Calculated properties

formula; space group; theory; remark; net moment [μB/formula unit]
TiAu2; I4/mmm, no. 139; vdW-DF2; -; 0.48
TbPtAs; P63/mmc, no. 194; r2SCAN; 4f moments left out; 0.00
TaNb2O4(PO4)2F; P21/c, no. 14; r2SCAN+rVV10; -; 0.00
CoFe; R-3m, no. 166; PBE; -; 3.99
Pb2PdI6; P21/c; r2SCAN+rVV10; -; 0.00
YbGeTeO6; P312, no. 149; r2SCAN; -; 0.00
Ti4MoC4N; R-3m; r2SCAN; -; 0.00
Ni5ZnGa2; Pmm2, no. 25; r2SCAN; -; 0.00
AgFeCl6; P-1, no. 2; r2SCAN+U+rVV10; -; 0.00
Ba3MnTa2O9; P-3m1, no. 164; PBE+U; other calculations of this phase find no net moment; 5.00
SmPd2Ga2; I4/mmm, no. 139; PBE; other calculations of this phase find no net moment; 6.0
Sr2Cr2In; C2/c, no. 15; PBE; -; 0.00
NbFeCo3Cu3; P-4m2, no. 115; LDA; another spin order may be lower; 4.50
NiPtAg2Co4; P4/mmm; vdW-DF; another spin order may be lower; 7.62
K2NaNbOF5; I4mm, no. 107; r2SCAN; -; 0.00
B20 RuGe; -; r2SCAN+rVV10; -; 0.00